We ran HSE06 hybrid DFT on antifluorite dipotassium oxide and found that its net moment is 0.00 μB/formula unit. When RbNa3O2 in R-3m, No. 166 is calculated with r2SCAN+rVV10, the net moment is 0.00 μB/formula unit. We ran r2SCAN+rVV10 on Zr2N2ICl in R3m, No. 160 and found that its net moment is 0.00 μB/formula unit. We ran DFT (PBEsol) on ScPd2Co in P4/mmm, No. 123 and found that its net moment is 1.59 μB/formula unit. When CaIn2TiO6 in Ibca, No. 73 is calculated with r2SCAN meta-GGA, the net moment is 0.00 μB/formula unit. When LaInPo in P4/nmm, No. 129 is calculated with DFT (PBEsol), the net moment is 0.00 μB/formula unit. When LiSrCuF6 in P312, No. 149 is calculated with r2SCAN+D4, the net moment is 2.00 μB/formula unit. We ran DFT (PBEsol) on NpP2 in P4/nmm, No. 129 (remark: another spin order may be lower) and found that its net moment is 2.57 μB/formula unit.